Simulation summary

Within r2SCAN meta-GGA, AlInMg (#12) is found to have a quadrupole coupling size (In) of 81.4 MHz, a highest NQR line (In) of 13.6 MHz, a field gradient Vzz (Al) of -0.63 ×10²¹ V/m², a field gradient's asymmetry (Al) of 0.02, a quadrupole coupling size (Al) of 2.25 MHz and a highest NQR line (Al) of 0.674 MHz.